Computed values

MnCrTiO6 (space group P42nm) by r2SCAN with spin–orbit coupling => Cr orbital moment for magnetization along the c axis -0.031 μB
monoclinic Ti3NbCo (space group C2/m) by r2SCAN with spin–orbit coupling => orbital magnetic moment of cobalt with spins along the b axis 0.040 μB
SrLa12Co6 (space group Im-3) by r2SCAN with spin–orbit coupling => orbital magnetic moment of lanthanum with spins along the b axis -0.002 μB, orbital moment of Sr for a-axis magnetisation 0.002 μB, orbital moment of La for a-axis magnetisation -0.003 μB
cubic ZrCrCo4 (space group F-43m) by r2SCAN with spin–orbit coupling => orbital moment of Zr for a-axis magnetisation -0.010 μB, orbital moment of Cr for a-axis magnetisation -0.021 μB, orbital moment of Co for a-axis magnetisation 0.085 μB
tetragonal Ti2V2Co (space group I4/mmm) by r2SCAN with spin–orbit coupling => Ti orbital moment for magnetization along the c axis -0.006 μB, Co orbital moment for magnetization along the c axis 0.038 μB, orbital moment of Ti for a-axis magnetisation -0.006 μB
Ca2CrN2 (space group C2/m) by r2SCAN with spin–orbit coupling => orbital magnetic moment of chromium with spins along the b axis -0.018 μB
tetragonal Y2MnAgC (space group P4/mmm) by r2SCAN with spin–orbit coupling => Ag orbital moment for magnetization along the c axis -0.009 μB
rhombohedral NbCo4Ga3 (space group R-3m) by r2SCAN with spin–orbit coupling => Nb orbital moment for magnetization along the c axis -0.003 μB
orthorhombic MoCrNiRh (space group Pmmm) by r2SCAN with spin–orbit coupling => orbital moment of Ni for a-axis magnetisation 0.024 μB, orbital moment of Rh for a-axis magnetisation 0.002 μB
hexagonal MgFe3Ru3P4 (space group P-6m2) by r2SCAN with spin–orbit coupling => Fe orbital moment for magnetization along the c axis 0.050 μB
tetragonal FeNi4Cu3 (space group I4/mmm) by r2SCAN with spin–orbit coupling => Ni orbital moment for magnetization along the c axis 0.038 μB, orbital moment of Ni for a-axis magnetisation 0.040 μB
trigonal Cr2AsTe6 (space group P-31m) by r2SCAN with spin–orbit coupling => As orbital moment for magnetization along the c axis 0.001 μB, μ_orb of As (spins ∥ [1 −1 0]) 0.004 μB
monoclinic Mn2FeC (space group P21/c) by r2SCAN with spin–orbit coupling => orbital magnetic moment of iron with spins along the b axis 0.040 μB
tetragonal MnCo4 (space group I4/m) by r2SCAN with spin–orbit coupling => Co orbital moment for magnetization along the c axis 0.073 μB, orbital moment of Co for a-axis magnetisation 0.073 μB
trigonal RbCrVI6 (space group P312) by r2SCAN with spin–orbit coupling => Cr orbital moment for magnetization along the c axis 0.058 μB, μ_orb of Cr (spins ∥ [1 −1 0]) 0.051 μB, μ_orb of V (spins ∥ [1 −1 0]) 0.003 μB
trigonal MgPtIrO6 (space group P-31c) by r2SCAN with spin–orbit coupling => μ_orb of Pt (spins ∥ [120]) 0.050 μB